Compound  Space group  Theory  Remark  Energy of mixing from Cs3Na3As2 and Rb3Na3As2 in the R-3m structure [meV/atom]
CsRb2Na3As2  R-3m  PBEsol  doubtful: the cell and its end members may not have kept one structure  -9.237